With DFT-r2SCAN, we obtain for Au5 Ga2 Zn2 (C2/m) a Vzz at the Zn nucleus of 3.49 ×10²¹ V/m², a η of the EFG at Zn of 0.97, an absolute value of the nuclear quadrupole coupling constant of zinc of 10.3 MHz, a position of the highest-frequency peak in the zinc NQR spectrum of 2.74 MHz, a Vzz at the Ga nucleus of -4.36 ×10²¹ V/m² and a η of the EFG at Ga of 0.18.
With DFT-r2SCAN, we obtain for Co3 Cu1 O16 P4 (Pm) a ΔE_hull of 57 meV/atom, an E_coh of 4.98 eV/atom and a mass per unit volume of 3.79 g cm⁻³.